Calculated properties

Q: What does r2SCAN with HSE06's shift give for amorphous SiCOH (atomic ratio Si:C:O:H = 44:26:6:24, density 2.116 g/cm³) (remark: a learned potential made the glass; this method failed a lab check: refractive index)?
A: The refractive index (633 nm) is 2.421.

Q: What does r2SCAN give for Al4TiO8 in C2/m?
A: The calculated Eg (direct) is 2.92 eV.